DFT results

| formula | symmetry | functional | result | lab value |
|---|---|---|---|---|
| ErTiSi | #129 | DFT-r2SCAN | modulus of elasticity in shear 62 GPa; elastic modulus 154 GPa | - |
| Ag4SbSe5 | I4/m | DFT-r2SCAN | modulus of elasticity in shear 23.6 GPa; elastic modulus 63.5 GPa; Poisson's ratio 0.35; ρ_calc 7.24 g/cc; bulk modulus 67.9 GPa; elastic anisotropy index Aᵁ 0.56 | - |
| Ni4RuPt3 | #12 | DFT-r2SCAN | modulus of elasticity in shear 91.5 GPa; elastic modulus 242 GPa; Poisson's ratio 0.32; ρ_calc 14.7 g/cc; bulk modulus 224 GPa; elastic anisotropy index Aᵁ 0.70 | - |
| Mg2Pd3Cu3 | Pmmm | DFT-r2SCAN | modulus of elasticity in shear 54.1 GPa; elastic modulus 143 GPa; Poisson's ratio 0.32; ρ_calc 8.32 g/cc; bulk modulus 131 GPa; elastic anisotropy index Aᵁ 1.6 | - |
| PdAuSe4 | #10 | DFT-r2SCAN | modulus of elasticity in shear 20.7 GPa; elastic modulus 52.1 GPa; Poisson's ratio 0.26; ρ_calc 7.56 g/cc; bulk modulus 30.9 GPa; elastic anisotropy index Aᵁ 1.9 | - |
| TaW4Mo5 | P4/mmm | DFT-r2SCAN | modulus of elasticity in shear 135 GPa; elastic modulus 350 GPa; Poisson's ratio 0.30; ρ_calc 14.5 g/cc; bulk modulus 285 GPa; elastic anisotropy index Aᵁ 0.15 | - |
| Y3Cu4Sn2Si2 | Immm | DFT-r2SCAN | modulus of elasticity in shear 67.4 GPa; elastic modulus 165 GPa; Poisson's ratio 0.23; ρ_calc 6.60 g/cc; bulk modulus 101 GPa; elastic anisotropy index Aᵁ 0.08 | - |
| Zr6Pd7Al16 | #225 | DFT-r2SCAN | modulus of elasticity in shear 91 GPa; elastic modulus 225 GPa | - |
| Sr2PdCuIn4 | #38 | DFT-r2SCAN | modulus of elasticity in shear 26.5 GPa; elastic modulus 67.3 GPa; Poisson's ratio 0.27; ρ_calc 6.76 g/cc; bulk modulus 45.3 GPa; elastic anisotropy index Aᵁ 0.87 | - |
| InGa2Sn | #123 | DFT-r2SCAN | modulus of elasticity in shear 7.4 GPa; elastic modulus 21.2 GPa; Poisson's ratio 0.43; ρ_calc 6.88 g/cc; bulk modulus 50.6 GPa; elastic anisotropy index Aᵁ 2.9 | - |
| AgHgSI | #51 | r2SCAN+rVV10 | modulus of elasticity in shear 6.3 GPa; elastic modulus 17.7 GPa; Poisson's ratio 0.40; ρ_calc 6.76 g/cc; bulk modulus 27.5 GPa; elastic anisotropy index Aᵁ 3.0 | AgHgSI (high-temperature orthorhombic): density = 6.67 g/cm³ (directly measured density) |
| Mg15Cd | #187 | DFT-r2SCAN | modulus of elasticity in shear 24 GPa; elastic modulus 60 GPa | - |